DFT results

formula  space group  theory  daylight through a 10 nm film [%]  mean interband ε2 from 800 to 2500 nm
Au2 Na6 O1  Fm3̄m, no. 225  DFT-r2SCAN  75  15